First-principles data

formula; space group; theory; remark; result
monoclinic In1 K1 O1; C2/m; optB86b-vdW; -; "volume of the unit cell 269.6 Å³; number of atoms in the cell 12; volume per atom 22.47 Å³"
trigonal B6 Hf4 Na1 Sn2; P3̄m1; r2SCAN meta-GGA; -; "volume of the unit cell (Z = 1) 180.2 Å³; volume per atom 13.86 Å³"
hexagonal P1 Pd1 Y1; P6₃/mmc; DFT-LDA; -; volume of the unit cell (Z = 2) 107.0 Å³
Ac3ScTe6; R-3c; r²SCAN+D4; -; "volume of the unit cell (hexagonal axes) 2071 Å³; number of atoms in the cell 60"
tetragonal Hf2 Nb1 Rh1; P4/mmm; r2SCAN meta-GGA; -; "volume of the unit cell 73.88 Å³; number of formula units Z 1; volume per atom 18.47 Å³"
Y3Sc2InN6; Cm; PET-MAD-S 1.6 (machine-learned potential); -; "volume of the unit cell 317.7 Å³; number of formula units Z 2; volume per atom 13.24 Å³"
rhombohedral C1 Ru4 Si3; R3; r²SCAN+rVV10; -; "volume of the unit cell (hexagonal axes) 299.5 Å³; number of formula units Z 3"
tetragonal Al4 Co5 Cu1; P4/mmm; r²SCAN-L; -; "volume of the unit cell 112.5 Å³; number of formula units Z 1; volume per atom 11.25 Å³"
hexagonal Ga3 Mg3 Ni1 Pd2; P6̄2m; r²SCAN-L; -; "volume of the unit cell 141.8 Å³; number of formula units Z 1; volume per atom 15.76 Å³"
rhombohedral ordered Cd₀.₅Hg₀.₅Se; R3m; r2SCAN meta-GGA; -; "volume of the unit cell (hexagonal axes) 350.3 Å³; number of atoms in the cell 12"
cubic Al6 Ca4 O16 W1; I4̄3m; r²SCAN+D3; D3 may have made this false; volume of the unit cell (54 atoms) 812.7 Å³
tetragonal ordered Ga₀.₇₅Al₀.₂₅Sb; P4̄m2; DFT (PBEsol); -; volume of the unit cell (8 atoms) 229.5 Å³
trigonal Cu2 La1 Mg1 P2; P3̄m1; r2SCAN meta-GGA; -; "volume of the unit cell 105.2 Å³; number of formula units Z 1"
trigonal B1 Sc2; P3̄m1; HSE06+D3(BJ); -; "volume of the unit cell 60.49 Å³; number of atoms in the cell 3"
orthorhombic Ge1 Pd1 Si1 Ti2; Pmc2₁; DFT-LDA; -; "volume of the unit cell 146.7 Å³; number of atoms in the cell 10"
ScZrTa3C5; R3m; r2SCAN meta-GGA; -; volume of the unit cell (hexagonal axes, 30 atoms) 350.7 Å³
monoclinic In2 Sc3 Se6; C2/m; r2SCAN meta-GGA; -; "volume of the unit cell (Z = 2) 565.4 Å³; volume per atom 25.70 Å³"
trigonal Ge3 Pb1 Si1 Sn7; P3m1; vdW-DF3-opt2; -; "volume of the unit cell 378.7 Å³; number of atoms in the cell 12"
orthorhombic N1 Sn1 Ti3; Cmcm; r2SCAN meta-GGA; -; volume of the unit cell (20 atoms) 299.0 Å³
triclinic C₂₁H₁₅NO₃; P1̄; r²SCAN+rVV10; -; "volume of the unit cell 739.2 Å³; number of formula units Z 2; volume per atom 9.240 Å³"
Nb3Sb2; R-3m; r2SCAN meta-GGA; -; volume of the unit cell (hexagonal axes, 30 atoms) 642.1 Å³
orthorhombic Au3 Si1; Pnma; r2SCAN meta-GGA; -; "volume of the unit cell (Z = 4) 280.6 Å³; volume per atom 17.54 Å³"
hexagonal Ge1 Hf1 Rh1; P6̄2m; PET-OMAD-S (machine-learned potential); -; volume of the unit cell (9 atoms) 143.9 Å³
orthorhombic Ni1 Pd2; C222₁; r2SCAN meta-GGA; -; "volume of the unit cell 331.2 Å³; number of formula units Z 8; volume per atom 13.80 Å³"